Calculated properties

Calculations on Mo6O3Br8 [Pm-3m] with r2SCAN meta-GGA yield a cell volume of 448.8 Å³ and a number of formula units Z of 1.
Calculations on CdCrF$_4$ [I4/mcm, tetragonal] with DFT (PBE) yield a unit cell volume (Z = 4) of 320.9 Å³ and a volume per atom of 13.37 Å³.